Simulation summary

compound; symmetry; theory; remark; result
TiMnTe8; P422, No. 89; r²SCAN; another spin order may be lower; magnetic moment 3.61 μB per formula unit
Zn3AlAsSe3; C2221, No. 20; r²SCAN; -; net magnetic moment 0.00 μB per formula unit
Mg2CdWO6; R3, No. 146; r²SCAN; -; magnetic moment 0.00 μB/formula unit
Hf3B2N2; P-6m2, No. 187; r²SCAN; -; total spin moment 0.00 μB per formula unit
Mg4TeSe3; Pm-3m, No. 221; r2SCAN+rVV10; -; total magnetic moment 0.00 μB/formula unit
ScAg3GaBi3; Pm, No. 6; r2SCAN+rVV10; -; magnetic moment 0.00 μB/formula unit
Na3Al(BO3)2; P-1, No. 2; r²SCAN; -; total spin moment per formula unit 0.00 μB
CsGaSe2; C2/c; r²SCAN; -; magnetic moment 0.00 μB/formula unit
FeP2F12; I-42d, No. 122; PBE+U; another spin order may be lower; total magnetic moment per formula unit 4.00 μB
Fe5Ga; Cmmm, No. 65; r2SCAN+SOC; -; total magnetic moment per formula unit 13.02 μB
Sr2GaTiS5; Cmc21, No. 36; r²SCAN; -; net moment per formula unit 0.00 μB
LiBaInSb2; I-4m2, No. 119; r²SCAN; -; net magnetisation per formula unit 0.00 μB
Li4Ge3; Immm; r²SCAN; -; magnetic moment per formula unit 0.00 μB
GeV4Se8; I-4m2, No. 119; r²SCAN; -; total spin moment 7.65 μB/formula unit
Zr6CN3; R3, No. 146; vdW-DF-cx; -; magnetic moment 0.00 μB/formula unit
TiVH4; P4/mmm, No. 123; r²SCAN; -; net magnetic moment 1.75 μB per formula unit